Computed values

[r2SCAN meta-GGA] Ca2N5W2 (C2/m, No. 12): (ρλ)_max (worst transport axis) = 799 ×10⁻¹⁶ Ω m²
[r2SCAN meta-GGA] Ge3Li2Lu3 (Cmcm, No. 63): (ρλ)_max (worst transport axis) = 92.4 ×10⁻¹⁶ Ω m², spin polarisation of the current = 31 %